| formula | space group | system | theory | remark | result |
|---|---|---|---|---|---|
| tetragonal FeS | - | 300 K | r²SCAN+rVV10 | - | κL along a in a single 100 nm grain 9.6 W/(m·K); grain-interior phonon thermal conductivity parallel to b at 100 nm grain size 9.6 W/(m·K); grain-interior phonon thermal conductivity parallel to c at 100 nm grain size 1.0 W/(m·K) |
| Y3Ca3P3Te2S | Cm | - | AM05 | doubtful: it includes the strain energy of another functional's geometry | energy of mixing ΔE_mix (reference states: CaYPTe and CaYPS, both in space group R3m) 23.09 meV atom⁻¹ |
| Ni6Fe2Ge | C2/m | - | r2SCAN meta-GGA | - | mean atoms-in-molecules (AIM) charge on Fe 0.49 e; mean atoms-in-molecules (AIM) charge on Ni -0.16 e; mean atoms-in-molecules (AIM) charge on Ge -0.03 e |
| K2NiCO7P | P21/m | - | r²SCAN+U | - | hole mass along the b-axis 5.9 m₀; hole eff. mass (a direction) 23 m₀ |
| TmHoNa2S4 | P2/m | - | r2SCAN meta-GGA | - | energy offset between the first and second valence bands 0.00 eV |
| Cu2CeSrGe2 | P-3m1 | - | r2SCAN meta-GGA | - | mean energy for a set of vacant lattice sites 1.99 eV |
| Zn2Pt9Zr | P4/mmm | - | r2SCAN meta-GGA | - | dip position in the reflection spectrum 740 nm; reflectance at the dip minimum 52 % |
| TbTl3As2O6 | P-3m1 | - | HSE06 hybrid DFT | 4f levels left out | calculated band-gap energy 3.50 eV |